At the r2SCAN level, Rh3Sn (P63/mmc) shows a total spin moment per formula unit of 0.00 μB.

At the r2SCAN level, Zr3Te2S4 (P-3m1) shows a net magnetic moment of 0.00 μB per formula unit.

At the r2SCAN level, Co5RuGa6 (Cmmm) shows a magnetic moment of 0.00 μB per formula unit.

According to r2SCAN, RaPtO2 (Cmcm) has a net magnetic moment of 0.00 μB per formula unit.

According to HSE06+D3, Ba2CuScO3Te (P4/nmm) has a magnetic moment of 0.00 μB per formula unit.

At the r2SCAN level, MnAl2F9 (Cmcm) (remark: another spin order may be lower) shows a magnetic moment of 4.00 μB/formula unit.

According to r2SCAN+rVV10, Tl4HfSe4 (P-1) has a magnetic moment of 0.00 μB per formula unit.

According to r2SCAN+U, Ni3(BO3)2 (Pnnm) has a net magnetic moment of 0.00 μB per formula unit.

According to r2SCAN, K2Nb5O8 (P4mm) (remark: the magnetic order is undecided) has a net magnetic moment of 0.80 μB per formula unit.

At the r2SCAN+U level, Na2Li2CoTeO6 (C2) shows a total magnetic moment per formula unit of 0.00 μB.

At the r2SCAN level, CuGaGe2N4 (I-4) shows a net magnetic moment of 0.00 μB/formula unit.

At the r2SCAN level, FeNi5Ga2 (I4/mmm) (remark: another spin order may be lower) shows a total magnetic moment per formula unit of 4.31 μB.

According to r2SCAN+rVV10, vacancy-ordered double perovskite Rb2SnBr6 (Fm-3m) has a total magnetic moment per formula unit of 0.00 μB.

At the optB88-vdW level, FeCo4 (C2/m) shows a magnetic moment of 8.82 μB/formula unit.

According to r2SCAN, MnSe2O6 (P2_1/c) has a total magnetic moment per formula unit of 3.00 μB.

At the LDA level, NbVSe4 (Pm) (remark: another spin order may be lower) shows a magnetic moment per formula unit of 0.79 μB.